Calculated properties

## GeSi7 (P-43m), (111) surface, ending in GeSi3 over 4 Si, from the bulk band edges
hybrid DFT (HSE06) results
conduction band minimum below the vacuum level: 4.13 eV

## tetragonal KTaN2 (110) (No. 122), 8.2 Å film
hybrid DFT (HSE06) results
conduction band minimum below the vacuum level: 2.19 eV

## triclinic Y4Zr3O12 (12-3) (No. 1), Y4Zr3O12-terminated, with Y4Zr3O12 beneath, from the bulk band edges
DFT (r2SCAN) results
conduction band minimum below the vacuum level: 1.01 eV

## orthorhombic ordered BaTe0.25Se0.5S0.25 (001) (No. 74), Ba2SeS-terminated, with Ba2TeSe beneath, from the bulk band edges
hybrid DFT (HSE06) results
conduction band minimum below the vacuum level: 1.86 eV